Computed values

Task: estimate the r²SCAN+rVV10 result for K2NaNpBr6 (P21/c).
Answer: volume of the conventional unit cell 660.2 Å³ and number of atoms in the cell 20

Q: What does r2SCAN meta-GGA give for tetragonal ordered Mg0.5Cd0.5S2C2N2 (I-4, No. 82)?
A: The unit-cell volume (28 atoms) is 558.9 Å³.

Q: What does r2SCAN meta-GGA give for triclinic TcCuO4 (P-1, No. 2)?
A: The volume of the conventional unit cell (Z = 2) is 127.2 Å³.

Task: estimate the DFT (PBEsol) result for AuIn2 (Fm-3m).
Answer: unit cell volume 280.3 Å³ and number of formula units Z 4

Q: What does r2SCAN meta-GGA give for tetragonal IrNi11 (P4/nmm, No. 129)?
A: The volume of the conventional unit cell (24 atoms) is 263.0 Å³.

Task: estimate the DFT (PBEsol) result for monoclinic GaIn2Al2As5 (Pm, No. 6).
Answer: volume of the conventional unit cell 496.8 Å³ and number of formula units Z 2

Q: What does GFN1-xTB (tight binding) give for Ga5AlAs5Sb (P3m1)?
A: The volume of the unit cell (12 atoms) is 294.0 Å³.

Q: What does r2SCAN meta-GGA give for K2HgCl4·H2O (Pbam)?
A: The unit-cell volume (Z = 4) is 855.2 Å³.

Task: estimate the DFT (PBEsol) result for tetragonal Ni4Cu5 (I4/mmm, No. 139).
Answer: cell volume 195.4 Å³ and number of formula units Z 2

Q: What does HSE06 hybrid DFT give for monoclinic In2CaTe2S2 (C2, No. 5)?
A: The volume of the unit cell (14 atoms) is 443.1 Å³ and the volume per atom is 31.65 Å³.

Task: estimate the PET-OMat-S (machine-learned potential) result for tetragonal Mo2WZrSi8 (P4/mmm, No. 123).
Answer: unit-cell volume 171.5 Å³ and number of atoms in the cell 12

Task: estimate the DFT (PBEsol) result for orthorhombic SnCaLi2S4 (Pmn21, No. 31).
Answer: unit-cell volume (16 atoms) 371.5 Å³ and volume per atom 23.22 Å³